Calculated properties

At the DFT-r2SCAN level, YRhZnSi (Cmcm) shows a unit cell volume of 293.3 Å³ and a number of formula units Z of 4.
According to r²SCAN+rVV10, Au₂CaSn₇ (I4/mmm, #139) has a cell volume (Z = 2) of 516.1 Å³.
At the vdW-DF2 level, Ni5InP (P4/mmm) shows a unit cell volume of 95.33 Å³ and a number of atoms in the cell of 7.
At the r²SCAN+D4 level, AgTe₄ThY (P2/m, #10) shows a unit cell volume of 488.6 Å³ and a number of atoms in the cell of 14.
At the SevenNet-l3i5 (machine-learned potential) level, LaNi₃Pb₂ (P6/mmm, #191) shows a unit cell volume of 118.4 Å³ and a number of formula units Z of 1.
At the rVV10 level, ZnGa2GeO6 (P-3m1) shows a conventional cell volume (10 atoms) of 116.1 Å³.
According to DFT-r2SCAN, O₄Pb₃ (P2₁/c, #14) has a unit-cell volume (14 atoms) of 269.5 Å³.
At the r²SCAN+rVV10 level, Cl₉CuPb₂Rb₃ (P-3m1, #164) shows a unit cell volume (15 atoms) of 447.4 Å³.
At the DFT-r2SCAN level, AlAu₂Mg (Cm, #8) shows a unit-cell volume of 135.9 Å³ and a number of formula units Z of 2.
According to SevenNet-l3i5 (machine-learned potential), ordered PbHf₀.₅Ti₀.₅O₃ (P4/mmm, #123) has a conventional cell volume of 134.2 Å³ and a number of atoms in the cell of 10.
According to DFT (LDA), La₃LuSe₆ (Pnnm, #58) has a unit cell volume (40 atoms) of 1020 Å³.
At the DFT-r2SCAN level, TaRuNiCu (I-4m2) shows a unit cell volume (Z = 2) of 106.8 Å³ and a volume per atom of 13.35 Å³.
At the mBEEF level, orthorhombic LaInO3 (Pnma) shows a conventional cell volume (20 atoms) of 282.8 Å³.
According to DFT-r2SCAN, hexagonal Rb₃Sb has a cell volume (Z = 2) of 395.5 Å³.
According to PET-OMAD-S+D3(BJ) (machine-learned potential), LiNaNb₂O₆ (R3, #146) has a cell volume V (hexagonal axes) of 332.5 Å³ and a number of formula units Z of 3.
At the DFT-PBE level, Nb₂Ni₁₅Sc₃ (R-3m, #166) shows a unit cell volume (hexagonal axes) of 753.6 Å³ and a number of formula units Z of 3.
According to r²SCAN+U, NiTcF6 (P-31c) has a volume of the conventional unit cell of 191.5 Å³ and a number of atoms in the cell of 16.
According to r²SCAN+rVV10, AlAsNiSe (Pca2₁, #29) has a cell volume (16 atoms) of 325.6 Å³.
According to DFT-r2SCAN, LaBiGa2O6 (I-42m) has a volume of the unit cell (20 atoms) of 232.6 Å³.
At the r²SCAN+rVV10 level, SnTe (Cmcm) shows a volume of the conventional unit cell of 253.1 Å³, a number of atoms in the cell of 8 and a volume per atom of 31.64 Å³.
According to r²SCAN+U, Co₂Cu₃Li₅O₁₀ (C2/m, #12) has a unit cell volume (Z = 2) of 352.0 Å³.
According to r²SCAN+rVV10, Dy₃Se₂ (R-3m, #166) has a cell volume (hexagonal axes, 15 atoms) of 386.2 Å³ and a volume per atom of 25.75 Å³.
At the SCAN+rVV10 level, Ge₁₀PbS₂Se₁₀Sn (Cm, #8) shows a volume of the conventional unit cell (48 atoms) of 1112 Å³.
According to r²SCAN+rVV10, HoSe₆Tb₂Tl₃ (C2/m, #12) has a unit cell volume (Z = 2) of 683.5 Å³.